{"compound": "YAgGa2Al", "space_group": "I-4m2", "method": "PBEsol+U", "cell volume (10 atoms) [Å³]": 185.1, "volume per atom [Å³]": 18.51}
{"compound": "monoclinic RbLi3Cl4", "space_group": "C2/m, no. 12", "method": "r²SCAN+rVV10", "cell volume V [Å³]": 373.3, "number of formula units Z": 2}
{"compound": "IrO2", "space_group": "P42/mnm", "method": "PET-OMAD-S (machine-learned potential)", "volume of the unit cell (6 atoms) [Å³]": 63.14}
{"compound": "tetragonal Co2NbSi3", "space_group": "P-4m2, no. 115", "method": "PET-OMat-S (machine-learned potential)", "cell volume V (6 atoms) [Å³]": 84.56}